First-principles data

| Formula | Symmetry | Theory | Result |
|---|---|---|---|
| Ca6SnGeO2 | P4/mmm | PBEsol | volume of the unit cell 210.5 Å³; number of formula units Z 1; volume per atom 21.05 Å³ |
| Rb2TlRhF6 (rubidium thallium rhodium fluoride) | Fm-3m, No. 225 | r2SCAN | cell volume V (Z = 4) 752.3 Å³ |